Calculated properties

Within GGA-PBEsol, rhombohedral AgBiSe2 (remark: without LO-TO splitting) is found to have a highest-frequency Γ mode without LO–TO splitting of 155 cm^-1.
AgCuS (Cmcm) (-3.6% biaxial strain in the (010) plane) was studied in PET-OMAD-S+D3(BJ) (machine-learned potential) (remark: doubtful: it relaxed to a cell whose proportions differ from the given one's by over 8%; without LO-TO splitting), where its highest-frequency Γ mode without LO–TO splitting equals 331 cm^-1.